Calculated properties

When potassium iodate (KIO3) (space group #62) is calculated with r2SCAN, the theoretical direct band gap is 4.58 eV. In the lab, KIO3 (P1) shows an optical gap of 4.02 eV (single crystal, 298 K, optical absorption edge).
We ran r2SCAN+rVV10 on KBr2Cl (space group #129) and found that its theoretical direct band gap is 1.79 eV.